{"formula": "cesium nitrate", "sg": "R32", "xc": "DFT-LDA", "lowest optical phonon at the zone centre (negative if imaginary) [cm⁻¹]": -77.58}
{"formula": "RbScO2 (rubidium scandium oxide)", "sg": "P63/mmc", "case": "+2% [1-100] uniaxial strain", "xc": "r²SCAN", "lowest optical phonon at the zone centre (negative if imaginary) [cm⁻¹]": 69.24, "mean electronic relative permittivity": 3.764, "long-wavelength refractive index (mean over directions)": 1.940}
{"formula": "ordered Mg0.5Zn1.5LaAl2", "sg": "P-4m2", "xc": "GGA-PBEsol", "lowest optical phonon at the zone centre (negative if imaginary) [cm⁻¹]": 80.51, "resistivity from phonons at 300 K (in the basal plane) [μΩ cm]": 18.24, "resistivity from phonons at 300 K (along c) [μΩ cm]": 38.09, "electron-phonon coupling constant λ": 0.301, "electrons' mean free path at 300 K [nm]": 9.696}
{"formula": "zircon-type lutetium orthovanadate", "case": "P = 6 GPa", "xc": "GGA-PBEsol", "lowest optical phonon at the zone centre (negative if imaginary) [cm⁻¹]": 47.31, "mean electronic relative permittivity": 4.595, "long-wavelength refractive index (mean over directions)": 2.144, "birefringence (extraordinary less ordinary index)": 0.189}
{"formula": "La2Al3Si", "sg": "Pmm2", "xc": "SevenNet-0 (machine-learned potential)", "lowest optical phonon at the zone centre (negative if imaginary) [cm⁻¹]": 65.72}
{"formula": "intermetallic W5Pt", "sg": "Cmmm", "xc": "r²SCAN", "lowest optical phonon at the zone centre (negative if imaginary) [cm⁻¹]": 39.89}
{"formula": "intermetallic Sc3Pd2Ga", "sg": "P4/mmm", "xc": "GGA-PBEsol", "lowest optical phonon at the zone centre (negative if imaginary) [cm⁻¹]": 83.42, "resistivity from phonons at 300 K (in the basal plane) [μΩ cm]": 20.18, "resistivity from phonons at 300 K (along c) [μΩ cm]": 37.30, "electron-phonon coupling constant λ": 0.310, "electrons' mean free path at 300 K [nm]": 6.043}
{"formula": "Ta2WO8 (tantalum tungsten oxide)", "sg": "Cm", "xc": "r²SCAN", "lowest optical phonon at the zone centre (negative if imaginary) [cm⁻¹]": -185.7, "mean electronic relative permittivity": 5.053, "long-wavelength refractive index (mean over directions)": 2.248}
{"formula": "BaPbI (barium lead iodide)", "sg": "R-3m", "case": "+2% [11-20] uniaxial strain", "xc": "rVV10", "lowest optical phonon at the zone centre (negative if imaginary) [cm⁻¹]": 38.05}
{"formula": "CsRbHCl", "sg": "R3m", "case": "+0.8% biaxial strain parallel to (0001)", "xc": "PET-OMat-S (machine-learned potential)", "lowest optical phonon at the zone centre (negative if imaginary) [cm⁻¹]": 44.76}
{"formula": "InGa3P2As2", "sg": "Amm2", "xc": "GGA-PBEsol", "lowest optical phonon at the zone centre (negative if imaginary) [cm⁻¹]": 53.92}
{"formula": "SrHgSn", "sg": "P63mc", "xc": "GGA-PBEsol", "lowest optical phonon at the zone centre (negative if imaginary) [cm⁻¹]": 52.39}
{"formula": "ordered Al0.5Ga0.5Sb0.25As0.75", "sg": "Pmm2", "xc": "GGA-PBEsol", "lowest optical phonon at the zone centre (negative if imaginary) [cm⁻¹]": 53.39}
{"formula": "Ba2SeH2", "sg": "I4/mmm", "xc": "PET-OMAD-S (machine-learned potential)", "lowest optical phonon at the zone centre (negative if imaginary) [cm⁻¹]": 68.90}
{"formula": "CGe3", "sg": "P-4m2", "xc": "GFN1-xTB (tight binding)", "lowest optical phonon at the zone centre (negative if imaginary) [cm⁻¹]": 78.90}
{"formula": "ordered Sc0.875Ga0.125N", "sg": "I4/mmm", "xc": "SevenNet-l3i5+D3(BJ) (machine-learned potential)", "lowest optical phonon at the zone centre (negative if imaginary) [cm⁻¹]": 96.22}
{"formula": "CaCuCN", "sg": "P4/nmm", "xc": "MACE-MPA-0 (machine-learned potential)", "lowest optical phonon at the zone centre (negative if imaginary) [cm⁻¹]": 115.3}
{"formula": "Heusler LiPd2Si", "xc": "HSE", "lowest optical phonon at the zone centre (negative if imaginary) [cm⁻¹]": 139.3}
{"formula": "intermetallic PtAl5", "sg": "P-3m1", "xc": "PET-OMat-S (machine-learned potential)", "lowest optical phonon at the zone centre (negative if imaginary) [cm⁻¹]": 57.48}
{"formula": "CsZnSb (cesium zinc antimonide)", "sg": "F-43m", "xc": "GGA-PBEsol", "lowest optical phonon at the zone centre (negative if imaginary) [cm⁻¹]": 89.76}
{"formula": "Li2ZnSiSe4", "sg": "I-4", "xc": "r²SCAN", "lowest optical phonon at the zone centre (negative if imaginary) [cm⁻¹]": 70.62}
{"formula": "intermetallic MnSn", "sg": "P213", "xc": "PET-OMat-S (machine-learned potential)", "lowest optical phonon at the zone centre (negative if imaginary) [cm⁻¹]": 82.32}
{"formula": "K3Cd2Cl7 (potassium cadmium chloride)", "sg": "I4/mmm", "xc": "SevenNet-0 (machine-learned potential)", "lowest optical phonon at the zone centre (negative if imaginary) [cm⁻¹]": -31.45}
{"formula": "InFBrI", "sg": "R3m", "xc": "SevenNet-l3i5+D3(BJ) (machine-learned potential)", "lowest optical phonon at the zone centre (negative if imaginary) [cm⁻¹]": 55.67}